Q: What does PBEsol give for L12 MnPd3 (space group Pm-3m) (remark: other calculations of this phase find no net moment)?
A: The net moment is 4.33 μB per formula unit.

Q: What does r2SCAN give for Fe<sub>3</sub>GaSi<sub>2</sub> (iron gallium silicide) (space group #19)?
A: The magnetic moment per formula unit is 4.44 μB.

Q: What does r2SCAN+rVV10 give for InGaS<sub>2</sub> (indium gallium sulfide) (space group #31)?
A: The magnetic moment is 0.00 μB/formula unit.

Task: estimate the r2SCAN result for Mn<sub>7</sub>Fe<sub>2</sub>Sb<sub>8</sub> (manganese iron antimonide) (space group #8).
Answer: magnetic moment per formula unit 31.04 μB

Task: estimate the r2SCAN+U result for FeB2O4 (space group P-1).
Answer: net magnetic moment 0.00 μB per formula unit

Task: estimate the r2SCAN+rVV10 result for CeIBrF (space group #160).
Answer: magnetic moment 0.00 μB per formula unit

Q: What does r2SCAN give for Sb<sub>2</sub>SiSe<sub>7</sub> (space group #4)?
A: The net moment per formula unit is 0.00 μB.

Q: What does r2SCAN give for Ce<sub>2</sub>PuO<sub>6</sub> (cerium plutonium oxide) (space group #164)?
A: The magnetic moment is 4.00 μB/formula unit.

Task: estimate the r2SCAN result for GdPdSn2 (space group P4/nmm) (remark: another spin order may be lower).
Answer: magnetic moment 7.19 μB/formula unit

Task: estimate the PBE result for BaMnO<sub>3</sub> (barium manganese oxide) (space group #186) (remark: in its own antiferromagnetic order).
Answer: net magnetic moment 0.00 μB/formula unit

Task: estimate the r2SCAN result for CaU<sub>2</sub>N<sub>4</sub> (calcium uranium nitride) (space group #166).
Answer: magnetic moment per formula unit 0.00 μB

Q: What does PBE give for CaMgV<sub>2</sub>P<sub>4</sub> (calcium magnesium vanadium phosphide) (space group #123) (remark: another spin order may be lower)?
A: The net magnetic moment per formula unit is 1.91 μB.

Q: What does r2SCAN give for Sc4V23PdGe24 (space group C2)?
A: The net magnetic moment per formula unit is 0.07 μB.

Q: What does r2SCAN+rVV10 give for KLi3Se2 (space group Pmn21)?
A: The total magnetic moment per formula unit is 0.00 μB.

Q: What does AM05 give for Co<sub>4</sub>Pt<sub>5</sub>Ni intermetallic (space group #123)?
A: The net magnetic moment per formula unit is 9.96 μB.

Task: estimate the r2SCAN result for Al<sub>9</sub>Si<sub>2</sub>O<sub>16</sub>(BO<sub>3</sub>) (space group #8).
Answer: magnetic moment per formula unit 0.00 μB

Q: What does r2SCAN give for NaCrTe2 (space group Fd-3m)?
A: The total spin moment is 3.0 μB per formula unit.

Q: What does PBE give for TiVCu<sub>3</sub>Cd<sub>3</sub> intermetallic (space group #99) (remark: another spin order may be lower)?
A: The total magnetic moment is 0.60 μB/formula unit.

Task: estimate the r2SCAN result for LaHfCo<sub>6</sub>B<sub>4</sub> (lanthanum hafnium cobalt boride) (space group #47).
Answer: total spin moment 0.00 μB/formula unit

Task: estimate the LAK result for CsMoBr₆ (space group R-3m).
Answer: total spin moment 1.00 μB/formula unit

Task: estimate the r2SCAN result for MnNi<sub>6</sub>Ge (manganese nickel germanide) (space group #123).
Answer: total magnetic moment per formula unit 6.47 μB

Task: estimate the r2SCAN result for SrRh6Si4 (space group P-6m2).
Answer: net magnetic moment 0.00 μB/formula unit

Q: What does r2SCAN give for Ba<sub>2</sub>LaNbO<sub>6</sub> (barium lanthanum niobium oxide) (space group #148)?
A: The magnetic moment is 0.00 μB per formula unit.

Task: estimate the r2SCAN+rVV10 result for ReNClF<sub>4</sub> (space group #2).
Answer: total spin moment per formula unit 0.00 μB